Calculated properties

According to r2SCAN, NbFeNiGa [I-4m2, #119] has a unit cell volume of 106.4 Å³ and a number of atoms in the cell of 8.